Crystal & Symmetry & Functional & Result \\
\hline
Zr2CP & P4/mmm & r2SCAN & cell volume V 63.57 Å³; number of formula units Z 1; volume per atom 15.89 Å³ \\
ScCr2O3Cl3 & Pmmn & r2SCAN+rVV10 & cell volume V (Z = 2) 299.9 Å³ \\
SrCuO2 (strontium copper oxide) & Cmcm & r2SCAN+U & cell volume V 228.3 Å³; number of formula units Z 4 \\
MoFeSi (molybdenum iron silicide) & F-43m & r2SCAN & cell volume V (12 atoms) 166.6 Å³ \\
Fe8Co5Pd3 & Cmm2 & PET-OMat-S (machine-learned potential) & cell volume V (32 atoms) 399.4 Å³; volume per atom 12.48 Å³ \\
CdSiF6 & R-3 & r2SCAN+D4+SOC & cell volume V (hexagonal axes, Z = 3) 288.2 Å³ \\
wurtzite InAs & P63mc & PBE & cell volume V (4 atoms) 118.5 Å³ \\
In2Ge3Sb2 & Pc & r2SCAN+rVV10 & cell volume V (Z = 8) 1642 Å³; volume per atom 29.32 Å³ \\
BaLaZn2Sb2 (barium lanthanum zinc antimonide) & P-3m1 & r2SCAN & cell volume V 171.6 Å³; number of formula units Z 1 \\
Al3P2As & P-4m2 & PBEsol & cell volume V (Z = 2) 254.6 Å³ \\
CdGa2SiAs4 & I-42m & HSE06+D3 & cell volume V (16 atoms) 360.6 Å³ \\
Mn5Fe2O4S4 & I-4m2 & r2SCAN & cell volume V 475.8 Å³; number of formula units Z 2 \\
Mg2AuBi & P4/mmm & r2SCAN & cell volume V (Z = 1) 88.24 Å³ \\
VS3 (vanadium sulfide) & P-1 & rVV10 & cell volume V 146.3 Å³; number of atoms in the cell 8; volume per atom 18.29 Å³ \\
Pd2Au & Immm & EAM (force field) & cell volume V 92.75 Å³; number of atoms in the cell 6; volume per atom 15.46 Å³ \\
Pt2Pd2GeSi3 & Pm & PBEsol & cell volume V 120.2 Å³; number of formula units Z 1 \\
CsNaPdSe2 (cesium sodium palladium selenide) & Imm2 & PBEsol & cell volume V 282.4 Å³; number of formula units Z 2 \\
La-Au-Al-Ga compound LaAuAl5Ga & P4mm & PET-OMAD-S (machine-learned potential) & cell volume V 154.5 Å³; number of atoms in the cell 8 \\
Sr2CaWO6 (strontium calcium tungsten oxide) & P21/c & HSE06 & cell volume V (20 atoms) 276.8 Å³; volume per atom 13.84 Å³ \\
BaCdO2 (barium cadmium oxide) & P3121 & PBEsol+D3(BJ) & cell volume V 225.6 Å³; number of formula units Z 3 \\
BeCd3S4 (beryllium cadmium sulfide) & P-43m & PBEsol & cell volume V 173.2 Å³; number of atoms in the cell 8 \\
mu-Nb7Co6 & - & RPBE & cell volume V (hexagonal axes) 573.3 Å³; number of atoms in the cell 39; volume per atom 14.70 Å³ \\
In-Ga-Al compound InGa4Al & C2/m & r2SCAN & cell volume V 496.6 Å³; number of atoms in the cell 24 \\
Bi2O(PO4) & C2/c & r2SCAN & cell volume V (Z = 8) 1071 Å³; volume per atom 16.74 Å³ \\
avogadrite (potassium borofluoride) & - & r2SCAN+rVV10 & cell volume V 310.3 Å³; number of formula units Z 4; volume per atom 12.93 Å³ \\
Sb5Se8 & F-43m & r2SCAN+rVV10 & cell volume V 1615 Å³; number of atoms in the cell 52 \\
Rb3BS3 & P21/c & r2SCAN+rVV10 & cell volume V (Z = 4) 813.1 Å³; volume per atom 29.04 Å³ \\
Sr2ZnO3 (strontium zinc oxide) & Imm2 & PBEsol & cell volume V 177.9 Å³; number of atoms in the cell 12; volume per atom 14.82 Å³ \\
LiMoF4 (lithium molybdenum fluoride) & C2/m & r2SCAN & cell volume V (Z = 4) 295.9 Å³ \\
La2Mg5Ag3 & Cmc21 & r2SCAN & cell volume V (40 atoms) 962.8 Å³ \\
PrTiGe (praseodymium titanium germanide) & P4/nmm & SevenNet-l3i5 (machine-learned potential) & cell volume V 137.9 Å³; number of formula units Z 2; volume per atom 22.99 Å³ \\
Li-Ag compound LiAg3 & Pm-3m & PBEsol & cell volume V (4 atoms) 63.68 Å³ \\